DFT results

When orthorhombic K3Sm(BO3)2 in Pnma, #62 is calculated with DFT-r2SCAN (remark: 4f levels left out), the E above hull is 0.0 meV/atom and the ρ is 3.58 g/cc. We ran HSE12s+SOC on a (11-20) slab of CaLa2P (thickness: approx. 8 Å, indexing: ordered cell, substitution: Ba for outermost Ca) and found that its work function φ is 2.6 eV. When rhombohedral ZrSe2 in R-3m, #166 is calculated with r2SCAN+rVV10, the specific heat at constant volume at 298 K is 0.286 J g⁻¹ K⁻¹. When hexagonal Ti4InGaN2 in P-6m2, #187 is calculated with DFT-r2SCAN, the Fermi-level DOS projected onto Ti 3d orbitals (per eV per Ti atom) is 0.78, the Fermi-level DOS projected onto In 5s orbitals (per eV per In atom) is 0.007, the Fermi-level DOS projected onto In 5p orbitals (per eV per In atom) is 0.091, the Fermi-level DOS projected onto Ga 4s orbitals (per eV per Ga atom) is 0.010, the Fermi-level DOS projected onto Ga 4p orbitals (per eV per Ga atom) is 0.16 and the Fermi-level DOS projected onto N 2p orbitals (per eV per N atom) is 0.033. We ran DFT-r2SCAN on monoclinic Ba2BiO4 in C2, #5 and found that its theoretical smallest direct gap including spin–orbit coupling (SOC) is 0.83 eV. When MAX-phase Ti2GaN (0001) on a 4H SiC (10-10) substrate is calculated with r2SCAN+rVV10 (remark: this method failed a lab check: work of separation), the work of separation is 4.66 J m-2. When triclinic NaC3H2O3N3·H2O in P-1, #2 is calculated with r2SCAN+rVV10, the electric field gradient Vzz at Na is -0.32 ×10²¹ V/m², the (Vxx − Vyy)/Vzz at the Na site is 0.69, the size of the Na NMR quadrupolar coupling CQ is 0.806 MHz and the highest zero-field quadrupole resonance frequency of the Na nuclei is 0.433 MHz. We ran vdW-DF-C09 on tetragonal NbZnCd2 in P4/mmm, #123 and found that its average DOS within approximately ±0.4 eV of the Fermi level is 0.441 states/eV per atom. When hexagonal ScCu3Ga2 in P6_3/mmc, #194 is calculated with DFT-r2SCAN, the theoretical energy band gap is 0.0 eV. We ran DFT-r2SCAN on Li2MnZrS4 in P2/m and found that its electric field gradient Vzz at Mn is 1.92 ×10²¹ V/m², its (Vxx − Vyy)/Vzz at the Mn site is 0.14, its size of the Mn NMR quadrupolar coupling CQ is 15.3 MHz, its highest zero-field quadrupole resonance frequency of the Mn nuclei is 4.58 MHz, its electric field gradient Vzz at Zr is -4.39 ×10²¹ V/m² and its (Vxx − Vyy)/Vzz at the Zr site is 0.08. We ran DFT-PBEsol on tetragonal CaC2 in I4/mmm, #139 (at 4 gigapascals) and found that its minimum optical phonon frequency ω_min at the Γ point (imaginary modes negative) is 269.4 cm-1, its orientationally averaged electronic relative permittivity εr,∞ is 4.412 and its direction-averaged n(0) is 2.100. In the lab, CaC2 (I4/mmm) at ambient pressure shows a refractive index of 1.75. When orthorhombic V6Mo5Fe in Immm, #71 is calculated with r2SCAN with spin–orbit coupling, the magnetocrystalline anisotropy coefficient is 0.069 MJ/m³ and the E_MCA is 0.072 meV per magnetic atom. We ran r2SCAN+U on ZnCoTeO6 in P-31c and found that its one-dimensional rms displacement of Zn atoms at 0 K is 0.044 Å, its one-dimensional rms displacement of Co atoms at 0 K is 0.034 Å, its one-dimensional rms displacement of Te atoms at 0 K is 0.029 Å and its one-dimensional rms displacement of O atoms at 0 K is 0.052 Å. We ran r2SCAN+U on monoclinic Ni5GeO4(BO3)2 in P2_1/c, #14 and found that its ρ is 5.46 g/cc. We ran r2SCAN+rVV10 on monoclinic Cs2LaUSe4 in P2/m, #10 and found that its ΔEf is -1.9 eV atom⁻¹. We ran DFT (LDA) on Ba3RuN3 in P63/m (remark: doubtful: it includes the strain energy of another functional's geometry) and found that its ΔEf is -0.9 eV atom⁻¹. We ran DFT-r2SCAN on BiF4 in I41/amd and found that its bismuth 6s occupation number per atom is 1.5, its Bi 6s-band center vs. EF (occupied states) is -8.34 eV, its bismuth 6p occupation number per atom is 0.9, its Bi 6p-band center vs. EF (occupied states) is -5.11 eV, its fluorine 2p occupation number per atom is 5.5 and its F 2p-band center vs. EF (occupied states) is -3.39 eV. When cubic TiPH in F-43m, #216 is calculated with BLYP, the theoretical energy band gap is 0.0 eV. We ran DFT-HSE06 on AsSeS5 in P1 and found that its theoretical energy band gap is 2.9 eV. When holes in LiNbWO6 in P-421m is calculated with HSE06 with spin–orbit coupling, the Seebeck coefficient α for a doping density of 1e+18/cm³ at 900 K is 732 uV/K, the Seebeck coefficient α for a doping density of 1e+19/cm³ at 900 K is 533 uV/K, the Seebeck coefficient α for a doping density of 1e+20/cm³ at 900 K is 336 uV/K and the Seebeck coefficient α for a doping density of 1e+21/cm³ at 900 K is 143 uV/K. When orthorhombic TiTaCr in Imma, #74 is calculated with DFT-r2SCAN, the mean Bader charge on titanium atoms is 1.19 e, the mean Bader charge on tantalum atoms is -0.58 e and the mean Bader charge on chromium atoms is -0.61 e. We ran r2SCAN shifted to the HSE06 gap with spin–orbit coupling on rhombohedral BaPb2(CO3)2F2 in R-3m, #166 and found that its long-wavelength refractive index is 1.93, its high-frequency relative permittivity is 3.73, its index of refraction at 589 nm is 1.98, its optical anisotropy Δn in the long-wavelength limit is 0.194, its birefringence at a wavelength of 589 nm is 0.218 and its Abbe's number is 28. We ran DFT-PBEsol on the (11-20) face of trigonal Fe3CoSi4 in P3, #143 and found that its γ_surf is 2.6 J m-2. When tetragonal FeRuIrGe in P4/nmm, #129 is calculated with DFT-r2SCAN, the rigidity modulus is 70 GPa and the elastic modulus (E) is 192 GPa. When monoclinic C5H13ClN2O2 in P2_1, #4 is calculated with r2SCAN+rVV10, the effective hole mass along a direction 3° from the a axis is 12 m_0, the hole effective mass along b is 17 m_0 and the hole effective mass at 3° from the normal to the ab plane is 28 m_0. When the (100) face of tetragonal RhCo in I4_1/amd, #141 (7.2 Å thick layer) is calculated with DFT-PBEsol, the average DOS within approximately ±0.2 eV of the Fermi level is 1.678 states/eV per atom, the spin polarization P close to the Fermi level is -23.56 % and the largest single-site spin moment (m_max) is 1.881 μB. When monoclinic Pd3Cu2Au2 in C2/m, #12 is calculated with DFT-r2SCAN, the density of states at the Fermi level is 0.34 per eV per atom. When tetragonal Ga2GeTe in I-42d, #122 is calculated with DFT-r2SCAN, the electron effective mass m* is 0.04 m_0. We ran DFT-r2SCAN on Sc4MgCo in F-43m and found that its saturation magnetisation μ_0M_s is 0.089 T and its spin polarization at EF is 15 %. We ran r2SCAN shifted to the HSE06 gap on Eu2ZnO2BrCl in I4mm and found that its n(E ⊥ c) at 589 nm is 2.08 and its refractive index n in the crystallographic c direction at λ = 589 nm is 2.22. We ran r2SCAN+U and HSE06 on FeVSbO6 in P42nm and found that its high-frequency relative permittivity is 5.46, its ionic permittivity is 29.1, its optical refractive index is 2.34, its double refraction is 0.119, its R (below Eg) is 0.160 and its αel is 13.7 Å³ per formula unit. We ran DFT-r2SCAN on tetragonal Sr2Pd4SnSi3 in P-4m2, #115 and found that its CIELAB lightness L* is 85, its CIELAB a* is -4, its CIELAB yellow-blue coordinate b* is 13 and its colour coordinate C* (CIELAB) is 13.